Simulation summary

At the MACE-MPA-0 (machine-learned potential) level, In2PAs (P3m1) shows a conventional cell volume of 112.3 Å³, a number of atoms in the cell of 4 and a volume per atom of 28.08 Å³. At the r2SCAN level, hexagonal LiPSn (No. 186) shows a conventional cell volume (Z = 2) of 124.1 Å³. At the PBEsol level, α-B2Mo shows a unit-cell volume of 25.87 Å³, a number of formula units Z of 1 and a volume per atom of 8.624 Å³. According to MACE-MPA-0 (machine-learned potential), rock-salt FNa (No. 225) has a unit cell volume (8 atoms) of 106.6 Å³. According to r2SCAN, tetragonal CoTh (No. 141) has a unit-cell volume (Z = 8) of 326.9 Å³. At the SevenNet-0 (machine-learned potential) level, trigonal Cl9Cs3P2 (No. 164) shows a conventional cell volume of 505.7 Å³ and a number of atoms in the cell of 14. According to LDA, hexagonal C2NbSiTi2 (No. 187) has a volume of the unit cell of 141.6 Å³ and a number of atoms in the cell of 12. At the PET-MAD-S 1.6 (machine-learned potential) level, trigonal BeCd2MgTe4 (No. 156) shows a cell volume of 253.1 Å³ and a number of atoms in the cell of 8. According to r2SCAN, ScAlB (P-3m1) has a unit cell volume (Z = 2) of 89.22 Å³ and a volume per atom of 14.87 Å³. At the PBEsol level, monoclinic BiInS2 (No. 12) shows a unit cell volume (Z = 4) of 403.6 Å³. At the r2SCAN level, ZnSc2Se4 (Fd-3m) shows a unit cell volume of 1331 Å³ and a number of atoms in the cell of 56. At the PBE level, orthorhombic Ga3RbS5 (No. 24) shows a unit-cell volume of 878.0 Å³, a number of atoms in the cell of 36 and a volume per atom of 24.39 Å³. According to r2SCAN, orthorhombic As3Ca3Ga (No. 62) has a unit cell volume (Z = 4) of 687.4 Å³. According to r2SCAN+rVV10, trigonal Cd3Pr2Sb4 (No. 164) has a volume of the conventional unit cell (18 atoms) of 558.5 Å³. According to PBEsol, PbCdSe2 (P4/mmm) has a volume of the unit cell of 184.9 Å³ and a number of formula units Z of 2. According to r2SCAN+rVV10, monoclinic Cs3Pr2Se6Sm (No. 12) has a conventional cell volume of 822.0 Å³ and a number of atoms in the cell of 24.